compound  space group  system  method  remark  result  experiment
Sr3PtI3  P21/m  -  r²SCAN+rVV10  -  orbital-resolved DOS at EF for Sr 4d (eV⁻¹ per Sr atom) 0.45; orbital-resolved DOS at EF for Pt 5d (eV⁻¹ per Pt atom) 0.029; orbital-resolved DOS at EF for I 5p (eV⁻¹ per I atom) 0.053  -
monoclinic Pb₃SI₃Br  No. 11  -  r²SCAN+rVV10  -  nearest-neighbour bond length d(Pb–S) 2.68 angstrom; nearest-neighbour bond length d(Pb–Br) 3.05 angstrom; nearest-neighbour bond length d(Pb–I) 3.18 angstrom  -
Rb2PbBr2I2  I4/mmm  -  AM05  -  effective mass of electrons 0.25 m₀  -
orthorhombic lanthanum tin silicide La₁₂SnSi₅  No. 71  -  r²SCAN  -  calculated VBM–CBM gap 0.00 eV  -
C8H4N2Se2  P21/c  at 1 GPa  rVV10  -  V/N 11.6 Å³/atom  -
monoclinic ordered Mg₀.₂₅Cd₀.₅Zn₀.₂₅Sb  No. 7  -  r²SCAN  -  mass per unit volume 5.96 g cm⁻³; formation energy ΔEcp relative to the most competing phases 26 meV per atom; crystal binding energy relative to isolated atoms 2.10 eV atom⁻¹  -
Al8P4As3Sb  P3m1  -  GFN1-xTB (tight binding)  -  lowest zone-centre optic mode frequency (negative when imaginary) 12.54 1/cm  -
Ba8Bi4OF2  I4/mmm  electrons  r²SCAN with spin–orbit coupling  The undoped crystal's own electrons and holes change the coefficient by 10 μV/K or more up to 10¹⁹ per cm³ at 300 K, up to 10²⁰ at 600 K and up to 10²⁰ at 900 K, and the second set's often at heavier doping and lower temperature too. Those values, of which some even have their sign reversed, hang on the gap, and on giving electrons and holes the same relaxation time. r2SCAN usually makes a gap too narrow. HSE06 gives these bands a gap of 0.38 eV  Seebeck coefficient (1e+18 cm⁻³ doping, 900 K) 41 uV/K; Seebeck coefficient (1e+19 cm⁻³ doping, 900 K) 23 uV/K; Seebeck coefficient (1e+20 cm⁻³ doping, 900 K) -93 uV/K  -
rhombohedral sodium erbium oxide NaErO₂  No. 166  at 300 K  r²SCAN  -  a-axis phonon thermal conductivity κph 13 W/(m·K); lattice thermal conductivity along the b axis 13 W/(m·K); c-axis phonon thermal conductivity kph 4.4 W/(m·K)  -
orthorhombic cesium barium copper oxide CsBaCuO₂  No. 62  temperature: 300  Boltzmann equation in the hybrid HSE06  -  orientationally averaged κph at T = 300 K from the BTE with HSE06 force constants 1.60 W/(m·K); lattice thermal conductivity along the least conductive direction at 300 K (BTE, HSE06) 1.34 W/(m·K); max-to-min anisotropy ratio of the phonon thermal conductivity at 300 K from HSE06 BTE calculations 1.29; average frequency-normalised phonon broadening at 300 K at the HSE06 level 4.3 %; fraction of the lattice thermal conductivity due to wave-like tunneling at 300 K with the HSE06 hybrid functional 15 %  -
orthorhombic potassium manganese oxide KMnO₄  No. 62  -  r²SCAN  -  E_above_hull 25 meV per atom; crystal binding energy relative to isolated atoms 4.13 eV atom⁻¹; mass per unit volume 2.79 g cm⁻³  cohesive energy = 2203.8 kJ/mol (enthalpy of atomisation at 298.15 K), density = 2703 kg/m³ (orthorhombic, 298 K)
hexagonal intermetallic SrMgPt  No. 189  -  r²SCAN  -  stiffness matrix element C11 81.6 GPa; stiffness matrix element C12 37.6 GPa; stiffness matrix element C13 48.7 GPa; stiffness matrix element C33 91.8 GPa; stiffness matrix element C44 39.7 GPa  -
tetragonal radium actinium manganese sulfide RaAc₂MnS₅  No. 140  -  r²SCAN+rVV10  -  E_above_hull 0.0 meV per atom; crystal binding energy relative to isolated atoms 5.38 eV atom⁻¹; mass per unit volume 6.28 g cm⁻³; ΔHf (incl. SOC) -2.239 eV atom⁻¹  -
Tl(101̄0) grown on Al₆Ge₅(101̄1)  -  -  r²SCAN+rVV10  this method failed a lab check: work of separation  W_sep 0.787 J/m2  -
alpha-Li₄ZnP₂O₈  -  -  r²SCAN  -  first-order pressure coefficient of the electronic gap 56.2 meV/GPa; calculated band gap volume deformation potential -3.66 eV; calculated aV (lowest direct gap) -3.66 eV; bulk modulus 65.2 GPa  -
monoclinic rubidium sodium fluoride Rb₅NaF₆  No. 12  -  r²SCAN  -  mean atoms-in-molecules (AIM) charge on Rb 0.88 e; mean atoms-in-molecules (AIM) charge on Na 0.91 e; mean atoms-in-molecules (AIM) charge on F -0.88 e  -